DFT results

compound  symmetry  theory  result
ScFe4Si2  Pnnm  r2SCAN meta-GGA  avg. Bader charge (Sc) 1.60 e; avg. Bader charge (Fe) -0.12 e; avg. Bader charge (Si) -0.56 e
C7H7ClCuNO  P21/c  r²SCAN+rVV10  avg. Bader charge (N) -1.32 e; avg. Bader charge (H) 0.09 e; avg. Bader charge (Cu) 0.65 e; avg. Bader charge (C) 0.27 e; avg. Bader charge (O) -1.20 e; avg. Bader charge (Cl) -0.66 e